Computed values

Ga2NiYb [Cmcm, #63] | r2SCAN | σ_abs/V for a small spherical nanoparticle in water at λ = 400–700 nm: 18 μm²/μm³ | σ_abs/V for a small spherical nanoparticle in water at λ = 700–1350 nm: 5.7 μm²/μm³